First-principles data

Calculations on Pb$_2$S$_4$O$_6$(SO$_4$) [C2] with PBE yield a volume of the unit cell (34 atoms) of 597.0 Å³ and a volume per atom of 17.56 Å³.
With r2SCAN, we obtain for AuPdAgIn [Pmmm] a volume of the unit cell of 69.72 Å³ and a number of atoms in the cell of 4.
Calculations on Au$_3$In$_3$N$_2$P$_2$ [P4mm] with PBE yield a volume of the unit cell (Z = 1) of 201.9 Å³.
Calculations on BaSr$_2$Ru$_3$O$_9$ [Cmmm] with MACE-MPA-0 (machine-learned potential) yield a volume of the unit cell (30 atoms) of 386.2 Å³ and a volume per atom of 12.87 Å³.
With rVV10, we obtain for C6H5ClN2O2 [Pc] a volume of the unit cell (Z = 4) of 679.7 Å³.
Calculations on IrTe6Br3 [R-3c] with HSE06+D3 yield a volume of the unit cell (hexagonal axes) of 1736 Å³, a number of atoms in the cell of 60 and a volume per atom of 28.93 Å³.
With r2SCAN, we obtain for CsIr$_2$P$_2$ [I4/mmm] a volume of the unit cell (10 atoms) of 225.0 Å³.
With PET-OMAD-S (machine-learned potential), we obtain for YTiN$_2$ [P4/mmm] a volume of the unit cell of 47.16 Å³ and a number of atoms in the cell of 4.
Calculations on Mg$_2$Cd$_4$SeTe$_5$ [P3m1] with r2SCAN yield a volume of the unit cell (12 atoms) of 403.0 Å³ and a volume per atom of 33.58 Å³.
With r2SCAN, we obtain for NbV3As4Te4 [C2] a volume of the unit cell (Z = 2) of 486.6 Å³.
Calculations on Ga$_2$SeS [R3m] with rev-vdW-DF2 yield a volume of the unit cell (hexagonal axes) of 280.1 Å³ and a number of formula units Z of 3.
With r2SCAN, we obtain for CuRhPt$_2$Al$_4$ [P4mm] a volume of the unit cell (Z = 1) of 110.3 Å³.